Simulation summary

| compound | space group | functional | result |
|---|---|---|---|
| Ru2RhNi2Ga5 | R-3m | DFT-PBEsol | electronic density of states near the Fermi level (within about 0.2 eV) 0.420 states/eV per atom |
| ilmenite TiCoO3 | - | r2SCAN+U | single-axis rms displacement u_rms (Co, 298 K) 0.070 Å; single-axis rms displacement u_rms (Ti, 298 K) 0.064 Å; single-axis rms displacement u_rms (O, 298 K) 0.073 Å |